Computed values

[r2SCAN] CsVO9S2 [P2_1/c, #14]: V NQCC (absolute value) = 4.37 MHz, highest nuclear quadrupole resonance frequency of vanadium = 0.877 MHz
[r2SCAN+rVV10] C11H11CuNO7 [P-1, #2]: Cu NQCC (absolute value) = 82.3 MHz, highest nuclear quadrupole resonance frequency of copper = 41.6 MHz
[r2SCAN] AlGa2MnS6 [C2/c, #15]: Ga NQCC (absolute value) = 10.0 MHz, highest nuclear quadrupole resonance frequency of gallium = 5.78 MHz, principal component of the electric field gradient at the aluminum site = 0.32 ×10²¹ V/m², EFG asymmetry parameter η at the Al site = 0.34, Al NQCC (absolute value) = 1.14 MHz, highest nuclear quadrupole resonance frequency of aluminum = 0.336 MHz
[r2SCAN+rVV10] AlZnSr3 [Cmcm, #63]: Al NQCC (absolute value) = 1.46 MHz, highest nuclear quadrupole resonance frequency of aluminum = 0.432 MHz
[r2SCAN] MnCr3Nb2 [R-3m, #166]: Cr NQCC (absolute value) = 6.47 MHz, highest nuclear quadrupole resonance frequency of chromium = 3.64 MHz, principal component of the electric field gradient at the manganese site = -3.24 ×10²¹ V/m², EFG asymmetry parameter η at the Mn site = 0.14, Mn NQCC (absolute value) = 25.8 MHz, highest nuclear quadrupole resonance frequency of manganese = 7.72 MHz
[r2SCAN] In2Y5As [I4/mcm, #140]: As NQCC (absolute value) = 65.1 MHz, highest nuclear quadrupole resonance frequency of arsenic = 32.5 MHz
[r2SCAN+rVV10] C6H16GaNO [P2_1, #4]: Ga NQCC (absolute value) = 65.1 MHz, highest nuclear quadrupole resonance frequency of gallium = 36.3 MHz, principal component of the electric field gradient at the oxygen site = 15.7 ×10²¹ V/m², EFG asymmetry parameter η at the O site = 0.55, O NQCC (absolute value) = 9.70 MHz, highest nuclear quadrupole resonance frequency of oxygen = 2.76 MHz
[r2SCAN] Au2LaSr2 [P4/mbm, #127]: La NQCC (absolute value) = 26.8 MHz, highest nuclear quadrupole resonance frequency of lanthanum = 5.74 MHz
[r2SCAN+rVV10] BaLiCsI4 [P2_1/m, #11]: Li NQCC (absolute value) = 0.026 MHz, highest nuclear quadrupole resonance frequency of lithium = 0.013 MHz, principal component of the electric field gradient at the barium site = -5.68 ×10²¹ V/m², EFG asymmetry parameter η at the Ba site = 0.98, Ba NQCC (absolute value) = 32.4 MHz, highest nuclear quadrupole resonance frequency of barium = 18.6 MHz
[r2SCAN] MnCu2Sb [P4/mmm, #123]: Mn NQCC (absolute value) = 19.4 MHz, highest nuclear quadrupole resonance frequency of manganese = 5.82 MHz, principal component of the electric field gradient at the antimony site = 9.77 ×10²¹ V/m², EFG asymmetry parameter η at the Sb site = 0.00, Sb NQCC (absolute value) = 128 MHz, highest nuclear quadrupole resonance frequency of antimony = 38.5 MHz
[r2SCAN] Zr2Ir2Ge [C2/c]: Ge NQCC (absolute value) = 25.0 MHz, highest nuclear quadrupole resonance frequency of germanium = 4.15 MHz
[r2SCAN+rVV10] Al2Mg2Se5 [P-3m1, #164]: Al NQCC (absolute value) = 8.21 MHz, highest nuclear quadrupole resonance frequency of aluminum = 2.46 MHz